DFT results

formula, symmetry, case, measured, theory, remark, result
Be2Si2AsP3, C2, n-type carriers, -, HSE06 with spin–orbit coupling, -, maximum PF/τ at 300 K with a Seebeck coefficient of at least 100 μV/K in magnitude 5.3 ×10¹⁰ W/(m K² s); maximum PF/τ at 600 K with a Seebeck coefficient of at least 100 μV/K in magnitude 23 ×10¹⁰ W/(m K² s); maximum PF/τ at 900 K with a Seebeck coefficient of at least 100 μV/K in magnitude 52 ×10¹⁰ W/(m K² s)
La3Sb2Se, P-3m1, -, -, PET-OMat-S (machine-learned potential), -, softest optical mode frequency at q = 0 (negative if unstable) 66.80 cm-1
MnRh2Al3, P4/mmm, ε_biax = +1.5% in the (001) plane, -, HSE06, -, softest optical mode frequency at q = 0 (negative if unstable) 106.8 cm-1
Rb2Ag2MgBr6, C2/m, -, -, r2SCAN+rVV10 shifted to the HSE06 gap, -, n∞ 1.84; clamped-ion dielectric permittivity ε(∞) 3.38; index of refraction n for 589 nm light 1.89; birefringence in the long-wavelength limit 0.087; birefringence (λ = 589 nm) 0.098; Abbe number 23
antifluorite Be2B, Fm-3m, -, formation enthalpy -16.7 kcal/mol (298 K), optB88-vdW, -, E_form -0.02 eV/atom
SrAu2Bi, Fm-3m, -, -, r2SCAN+rVV10, -, 400–700 nm absorption cross section per volume of a sphere in water in the small-particle limit 25 μm²/μm³; 700–1350 nm absorption cross section per volume of a sphere in water in the small-particle limit 4.1 μm²/μm³
Ba2ZnBi2 (110) (Ibam) on a CuInSe2 (101) (I-42d) substrate, -, -, -, r2SCAN+rVV10, -, work of separation 0.802 J m⁻²; shortest nearest-neighbour distance across the interface 2.76 angstrom; interface dipole -2.75 eV
LaRu2Ga2B, P4/mmm, -, -, r2SCAN, -, average volume per atom 16.5 Å³/atom
RbIn5S8, C2/m, "Mg on In's site, site 2d at 0 0.5 0.5", -, r2SCAN with HSE06 band edges, -, transition level (-/+) above Ev 0.46 eV; transition level (-/+) below Ec 1.87 eV
Cs4Mg2Zn2As3P, Fmm2, -, -, PBEsol, -, θD^el 198.5 K
ZrPd5Al4, P4/mmm, -, -, r2SCAN, "metallic, and in good metals electrons carry most of the heat", B/G ratio 3.04; speed of sound (longitudinal) 5.41 km s⁻¹; shear-wave speed cs 2.59 km s⁻¹; average sound velocity 2.91 km s⁻¹; TD 351 K; theoretical minimum κL 0.97 W/mK
RaSc2F8, C2/m, -, -, r2SCAN, -, electron band mass 6.20 m_e